Simulation summary

Sr2Ni3Sb4 (P-4m2) by r²SCAN -> energy above hull 32 meV/atom, cohesive energy 3.68 eV/atom, states at Fermi level 0.47 per eV per atom, unenhanced Sommerfeld coefficient 9.90 mJ/(mol K²), density 6.68 g/cm³, formation energy with spin-orbit coupling -0.603 eV/atom